Calculated properties

Mn1 P1 W1 (space group Pnma) was studied in r2SCAN with spin–orbit coupling, where its magnetic anisotropy energy density equals 3.75 MJ/m³ and its E_MCA equals 0.88 meV per magnetic atom.

Co1 N3 Sr1 (space group C2/m) was studied in r2SCAN with spin–orbit coupling, where its magnetic anisotropy energy density equals 0.078 MJ/m³ and its E_MCA equals 0.040 meV per magnetic atom.

Within r2SCAN with spin–orbit coupling, Ca1 Mn4 O8 (space group C2/m) is found to have a magnetic anisotropy energy density of 1.30 MJ/m³, an E_MCA of 0.34 meV per magnetic atom, a μ₀H_a of 3.4 T, a magnetic hardness parameter √(K/(μ₀M_s²)) of 1.33, a theoretical limit of the magnetic energy product (BH)_max of 184 kJ/m³ and a net spin magnetization of 0.96 T.

Within r2SCAN with spin–orbit coupling, Ir2 Ni3 Pt2 (space group C2/m) is found to have a magnetic anisotropy energy density of 6.52 MJ/m³, an E_MCA of 1.3 meV per magnetic atom, a magnetic hardness parameter √(K/(μ₀M_s²)) of 5.55, a theoretical limit of the magnetic energy product (BH)_max of 53 kJ/m³ and a net spin magnetization of 0.52 T.

Within r2SCAN with spin–orbit coupling, CsCrGeTe3 (space group P21/m) is found to have a magnetic anisotropy energy density of 0.20 MJ/m³, an E_MCA of 0.25 meV per magnetic atom and a net spin magnetization of 0.17 T.

Mn1 Pd4 Sb1 (space group C2/m) was studied in r2SCAN with spin–orbit coupling, where its magnetic anisotropy energy density equals 0.075 MJ/m³, its E_MCA equals 0.045 meV per magnetic atom, its μ₀H_a equals 0.35 T, its magnetic hardness parameter √(K/(μ₀M_s²)) equals 0.57, its theoretical limit of the magnetic energy product (BH)_max equals 57 kJ/m³ and its net spin magnetization equals 0.54 T.

B1 Fe1 Mn1 (space group Pmma) was studied in r2SCAN with spin–orbit coupling, where its magnetic anisotropy energy density equals 0.24 MJ/m³, its E_MCA equals 0.021 meV per magnetic atom, its μ₀H_a equals 0.30 T, its magnetic hardness parameter √(K/(μ₀M_s²)) equals 0.28, its theoretical limit of the magnetic energy product (BH)_max equals 403 kJ/m³ and its net spin magnetization equals 1.97 T.

Within r2SCAN with spin–orbit coupling, Li2CoGaF8 (space group Cmmm) is found to have a magnetic anisotropy energy density of 1.49 MJ/m³ and an E_MCA of 1.2 meV per magnetic atom.

Within r2SCAN with spin–orbit coupling, Fe1 La2 O6 Pd1 (space group C2/m) is found to have a magnetic anisotropy energy density of 0.057 MJ/m³, an E_MCA of 0.045 meV per magnetic atom and a net spin magnetization of 0.37 T.

Within r2SCAN with spin–orbit coupling, Fe1 Hf2 (space group I4/mcm) is found to have a magnetic anisotropy energy density of -1.19 MJ/m³ and an E_MCA of -0.40 meV per magnetic atom.

Au1 Co1 Ge2 (space group R-3m) was studied in r2SCAN with spin–orbit coupling, where its magnetic anisotropy energy density equals -2.36 MJ/m³ and its E_MCA equals -0.95 meV per magnetic atom.

As2 Co1 Ti5 (space group I4/mcm) was studied in r2SCAN with spin–orbit coupling, where its magnetic anisotropy energy density equals -0.43 MJ/m³, its E_MCA equals -0.33 meV per magnetic atom and its net spin magnetization equals 0.17 T.

F3 Sr1 (space group P2_1/m) was studied in r2SCAN with spin–orbit coupling, where its magnetic anisotropy energy density equals 0.031 MJ/m³ and its E_MCA equals 0.0054 meV per magnetic atom.

Within r2SCAN with spin–orbit coupling, Bi1 Fe1 O4 (space group Cmmm) is found to have a magnetic anisotropy energy density of 0.44 MJ/m³ and an E_MCA of 0.20 meV per magnetic atom.

Within r2SCAN with spin–orbit coupling, Ca1 F6 Mo1 (space group R-3) is found to have a magnetic anisotropy energy density of -4.38 MJ/m³, an E_MCA of -3.6 meV per magnetic atom and a net spin magnetization of 0.18 T.

Within r2SCAN with spin–orbit coupling, Sn2 Ti1 V5 (space group P-4m2) is found to have a magnetic anisotropy energy density of 0.16 MJ/m³, an E_MCA of 0.026 meV per magnetic atom and a net spin magnetization of 0.08 T.

Co2 Fe1 Ir9 (space group P4/mmm) was studied in r2SCAN with spin–orbit coupling, where its magnetic anisotropy energy density equals 3.58 MJ/m³ and its E_MCA equals 1.2 meV per magnetic atom.

Within r2SCAN with spin–orbit coupling, Ca1 F7 Sr2 (space group C2/m) is found to have a magnetic anisotropy energy density of 0.034 MJ/m³, an E_MCA of 0.030 meV per magnetic atom and a net spin magnetization of 0.08 T.

Within r2SCAN with spin–orbit coupling, Mn2TaSe6 (space group C2/m) is found to have a magnetic anisotropy energy density of 0.11 MJ/m³, an E_MCA of 0.069 meV per magnetic atom, a magnetic hardness parameter √(K/(μ₀M_s²)) of 0.93, a theoretical limit of the magnetic energy product (BH)_max of 32 kJ/m³ and a net spin magnetization of 0.40 T.

Within r2SCAN with spin–orbit coupling, Bi4 Mn1 S7 (space group C2/m) is found to have a magnetic anisotropy energy density of 0.32 MJ/m³ and an E_MCA of 0.59 meV per magnetic atom.

Within r2SCAN with spin–orbit coupling, Ir1 Ru1 V2 (space group P2_1/m) is found to have a magnetic anisotropy energy density of 0.30 MJ/m³, an E_MCA of 0.10 meV per magnetic atom and a net spin magnetization of 0.12 T.

Within r2SCAN with spin–orbit coupling, Mg1 Mn1 Pt2 (space group P4/mmm) is found to have a magnetic anisotropy energy density of -3.18 MJ/m³ and an E_MCA of -1.2 meV per magnetic atom.

Within r2SCAN with spin–orbit coupling, Bi2 Cr1 Pd9 (space group P4/mmm) is found to have a magnetic anisotropy energy density of -0.74 MJ/m³ and an E_MCA of -0.91 meV per magnetic atom.

Ir3 Mn1 (space group Pmm2) was studied in r2SCAN with spin–orbit coupling, where its magnetic anisotropy energy density equals 8.42 MJ/m³ and its E_MCA equals 2.9 meV per magnetic atom.